Calculated properties

[DFT (r2SCAN)] ordered In1.5Ga0.5O3 (R3): unit cell volume (hexagonal axes) = 358.8 Å³, number of atoms in the cell = 30
[PET-OMAD-S (machine-learned potential)] TaMoPd2 (Cmmm): unit cell volume (Z = 2) = 121.5 Å³, volume per atom = 15.18 Å³